First-principles data

SiO2(01-11) (P3_221)/CdS(110) (F-43m) interface by r2SCAN+rVV10 → minimum atom–atom distance between film and substrate 2.03 Å
Fe(110) (Im-3m)/Mg2Sn(111) (Fm-3m) interface by r2SCAN+rVV10 → minimum atom–atom distance between film and substrate 2.59 Å, interfacial dipole energy 1.87 eV